Simulation summary

| Formula | Symmetry | Case | Method | Remark | Result |
|---|---|---|---|---|---|
| iron(III) vanadate | P-1 | - | r2SCAN+U+rVV10 shifted to the HSE06 gap | - | n_∞ 2.25; high-frequency relative permittivity 5.05; index of refraction at 589 nm 2.36; optical birefringence (λ → ∞) 0.125; refractive-index anisotropy at 589 nm 0.144; ν_d 15 |
| Ni3B on ZnS(110) | - | - | r2SCAN with HSE06 band edges | this method failed its lab check | n-type Schottky barrier height 1.40 eV; p-type Schottky barrier height 1.96 eV |
| YAlN2 (yttrium aluminum nitride) | P3m1 | - | vdW-DF2 | - | hole effective mass (harmonic mean over directions) 2.015 m_e |
| Sc2In4O9 | P-3c1 | In vacancy, site 4d at 1/3 2/3 0.02 | r2SCAN with HSE06 band edges | further charges may be stable | unpaired electron number in the q = +3 state 0.00; unpaired electron number in the q = +2 state 1; unpaired electron number in the q = +1 state 2; unpaired electron number in the q = -2 state 1; unpaired electron number in the q = -3 state 0.00 |